MgAgSe₂O₆ in C2/m, monoclinic by r2SCAN => softest optical mode frequency at q = 0 (negative if unstable) 100.1 cm^-1
BaNdCuO₂(BO₃) in P4bm, tetragonal by r2SCAN => cell volume per atom 12.7 Å3/atom
Ti₃NbC in C2/m, monoclinic by r2SCAN => unscreened plasma energy of the conduction electrons 2.65 eV, lowest principal unscreened plasma frequency 2.44 eV, energy of the lowest plasmon mode 20.09 eV, absorptance averaged over the solar spectrum in the opaque limit 41 %, light transmittance τv of a 10 nm layer 23 %, width of the photon-energy range with hyperbolic dispersion 0.00 eV
Cs₆MgSn₈ in Pa3̄, cubic by r2SCAN => density ρ 3.75 g/cc, decomposition energy ΔEd (compound minus competing phases) -1 meV/atom, cohesive energy per atom 2.48 eV per atom
AlPSe in C2/m, monoclinic by r2SCAN+rVV10 => 1D u_rms(Al) at 0 K 0.055 Å, 1D u_rms(P) at 0 K 0.058 Å, 1D u_rms(Se) at 0 K 0.046 Å
hexagonal MoS₂ (0001)/cubic CaF₂ (111) stack by r2SCAN+rVV10 with HSE06 band edges => band offset VBM(MoS₂) − VBM(CaF₂) 3.85 eV, band offset CBM(MoS₂) − CBM(CaF₂) -4.20 eV
PtGe₆₄(011̄2) surface in R3̄m, rhombohedral by PBEsol => surface energy per unit area 0.94 J/m2
RbBSe₃ in P2₁/c, monoclinic, B-site vacancy, in the growth that favours it most by r2SCAN+rVV10 with HSE06 band edges (remark: further charges may be stable) => formation energy with the Fermi level at midgap 0.98 eV
BaCaZr2O6 in Cmmm by r2SCAN => convex hull distance ΔE_hull 80 meV/atom, cohesive energy per atom 6.77 eV per atom, density ρ 5.35 g/cc
MgMn₂B₄(110) surface in Immm, orthorhombic by r2SCAN => work function 4.38 eV
Bi₂Mn₂O₇ in Fd3̄m, cubic by r2SCAN+U => density ρ 8.13 g/cc, decomposition energy ΔEd (compound minus competing phases) 60 meV/atom
Ba₃TaAs₃O in Pnma, orthorhombic, at 600 K by r2SCAN+rVV10 => phonon thermal conductivity in the a direction inside one 100 nm grain 1.1 W/mK, lattice thermal conductivity along the b axis within a single 100 nm grain 0.98 W/mK, c-axis lattice thermal conductivity of a single 100 nm grain 0.55 W/mK